Computed values

At the r2SCAN level, K₄ZnSb₂ (space group R3̄m) shows a volume of the conventional unit cell (hexagonal axes) of 899.0 Å³ and a number of formula units Z of 3. At the MACE-MPA-0 (machine-learned potential) level, MgZr₂Sn (space group I4/mmm) shows a volume of the conventional unit cell (8 atoms) of 173.4 Å³. According to r2SCAN, Pd₂SnAs (space group P2₁/c) has a volume of the conventional unit cell (Z = 4) of 294.4 Å³. At the r2SCAN level, ScFeGe2 (space group Pbam) shows a volume of the conventional unit cell of 753.6 Å³, a number of atoms in the cell of 48 and a volume per atom of 15.70 Å³. According to PBEsol, PbCdS₂ (space group P3m1) has a volume of the conventional unit cell (Z = 3) of 270.5 Å³. According to WC, BaSrZr₂O₆ (space group Cmmm) has a volume of the conventional unit cell (20 atoms) of 285.5 Å³ and a volume per atom of 14.28 Å³. At the r2SCAN level, PdAuSn8 (space group C222) shows a volume of the conventional unit cell (20 atoms) of 493.5 Å³. According to r2SCAN, CoIn (space group C2/m) has a volume of the conventional unit cell (16 atoms) of 273.5 Å³ and a volume per atom of 17.09 Å³. At the HSEsol level, ThSbSe (space group P4/nmm) shows a volume of the conventional unit cell (6 atoms) of 155.2 Å³ and a volume per atom of 25.87 Å³. At the PBE level, KInS2 (space group C2/c) shows a volume of the conventional unit cell (64 atoms) of 1882 Å³ and a volume per atom of 29.41 Å³. At the PBE level, Mn₂Fe₃ (space group Immm) (remark: doubtful) shows a volume of the conventional unit cell (10 atoms) of 109.8 Å³. At the r2SCAN level, Pb(SCN)₂ (space group P4̄m2) shows a volume of the conventional unit cell (7 atoms) of 142.6 Å³ and a volume per atom of 20.37 Å³. According to r2SCAN, D03 Ni₃Sn has a volume of the conventional unit cell of 201.6 Å³ and a number of atoms in the cell of 16. At the LDA level, Ba₂HfReO₆ (space group P4/mmm) shows a volume of the conventional unit cell (10 atoms) of 133.2 Å³ and a volume per atom of 13.32 Å³. According to HSE06, Ca₃CoO (space group Pm3̄m) (remark: doubtful) has a volume of the conventional unit cell (Z = 1) of 112.0 Å³. At the r2SCAN level, LuAlO₃ (space group R3c) shows a volume of the conventional unit cell (hexagonal axes) of 299.6 Å³ and a number of atoms in the cell of 30. According to r2SCAN, Sr₃Au₈Sn₃ (space group Pnnm) has a volume of the conventional unit cell of 653.2 Å³ and a number of atoms in the cell of 28. At the vdW-DF3-opt2 level, ZrNBr (space group R3̄m) shows a volume of the conventional unit cell (hexagonal axes, 18 atoms) of 335.2 Å³. At the PBE+D3(BJ) level, AlB₇N₈ (space group P6̄m2) shows a volume of the conventional unit cell of 158.6 Å³ and a number of formula units Z of 1. According to r2SCAN, Ag2CuAl2 (space group I4mm) has a volume of the conventional unit cell (10 atoms) of 153.6 Å³ and a volume per atom of 15.36 Å³. According to PET-MAD-S 1.6 (machine-learned potential), Al₃InN₄ (space group Pm3̄m) has a volume of the conventional unit cell of 76.12 Å³ and a number of atoms in the cell of 8. According to r2SCAN+rVV10, Y₃CrC₃ (space group Cmcm) has a volume of the conventional unit cell (28 atoms) of 451.4 Å³. According to PBEsol, InBN2 (space group P3m1) has a volume of the conventional unit cell of 41.53 Å³ and a number of formula units Z of 1. According to r2SCAN, Be₄ZrN₄ (space group I422) has a volume of the conventional unit cell of 161.8 Å³, a number of formula units Z of 2 and a volume per atom of 8.990 Å³. According to r2SCAN+SOC, Zr₄HfSiN₂ (space group P6̄m2) has a volume of the conventional unit cell (8 atoms) of 133.2 Å³. According to r2SCAN, Ag₄Zn₃ (space group I4/mmm) has a volume of the conventional unit cell of 220.9 Å³ and a number of atoms in the cell of 14. At the r2SCAN+U level, Ag₄Mn₃O₈ (space group R3̄m) shows a volume of the conventional unit cell (hexagonal axes) of 540.0 Å³, a number of atoms in the cell of 45 and a volume per atom of 12.00 Å³. At the r2SCAN level, BaAgSn (space group P4/nmm) shows a volume of the conventional unit cell (6 atoms) of 190.6 Å³. At the r2SCAN+rVV10 level, GaSnO₂ (space group P3̄) shows a volume of the conventional unit cell (24 atoms) of 391.2 Å³ and a volume per atom of 16.30 Å³. According to SG4, Na4Br3I (space group Pm-3m) has a volume of the conventional unit cell (8 atoms) of 226.1 Å³ and a volume per atom of 28.26 Å³. According to PBEsol, Ag2ScGaSe2Te2 (space group C2) has a volume of the conventional unit cell of 448.1 Å³ and a number of formula units Z of 2. According to LDA, CaAg₂SnSe₄ (space group I4̄) has a volume of the conventional unit cell (16 atoms) of 440.9 Å³.